According to r²SCAN+rVV10, thallium(I) borohydride (space group No. 216) has a unit cell volume (Z = 4) of 301.4 Å³.
At the CHGNet 0.3.0 (machine-learned potential) level, RuSi2 (space group Fm-3m) shows a unit cell volume (12 atoms) of 189.0 Å³.
According to PET-OMat-S (machine-learned potential), VW2 (space group No. 139) has a unit cell volume of 91.13 Å³ and a number of formula units Z of 2.
At the r2SCAN meta-GGA level, MgZr2N (space group No. 166) shows a unit cell volume (hexagonal axes) of 216.6 Å³ and a number of atoms in the cell of 12.
At the r²SCAN+rVV10 level, VPd2Ag (space group No. 123) shows a unit cell volume of 59.08 Å³ and a number of atoms in the cell of 4.
According to DFT (PBEsol), Pb3Hg3SeS5 (space group No. 8) has a unit cell volume (Z = 2) of 642.0 Å³.
At the PET-OMAD-S (machine-learned potential) level, corundum-type gallium oxide shows a unit cell volume (hexagonal axes, Z = 6) of 291.7 Å³.
At the PET-OMat-S (machine-learned potential) level, LaIr4Ge6 (space group No. 121) shows a unit cell volume (22 atoms) of 409.9 Å³.